Q: What does DFT-PBEsol give for niobium indium carbide (Nb2InC) (space group R3m)?
A: The unit cell volume (hexagonal axes) is 185.2 Å³, the number of formula units Z is 3 and the volume per atom is 15.44 Å³.

Q: What does MACE-MPA-0 (machine-learned potential) give for Pt3Au (space group Pm-3m)?
A: The unit cell volume (Z = 1) is 64.48 Å³.

Q: What does PBEsol+D3 give for Ba2OTe (space group P3m1)?
A: The cell volume is 147.8 Å³, the number of atoms in the cell is 4 and the volume per atom is 36.95 Å³.

Q: What does DFT-r2SCAN give for SrGeOsO6 (space group C2)?
A: The unit cell volume (36 atoms) is 482.8 Å³ and the volume per atom is 13.41 Å³.